Calculated properties

Co$_{4}$NiPd$_{3}$ (R$\bar{3}$m, rhombohedral) by r²SCAN -> volume of the conventional unit cell (hexagonal axes) 300.8 Å³, number of formula units Z 3